crystal & symmetry & system & theory & lattice thermal conductivity (κl) along [100] [W/m-K] & lattice thermal conductivity along the b axis [W/m-K] & LTC along the c-axis [W/m-K] \\
\hline
Ni2SiO4 & Pnma & at 300 K & r2SCAN+U & 8.7 & 13 & 16 \\